First-principles data

1. La2NiSiO6 (P4/mmm): PBE (remark: not the ground state) net moment per formula unit 0.60 μB
2. ThPtSi (I41md): r2SCAN+rVV10 net magnetic moment 0.00 μB/formula unit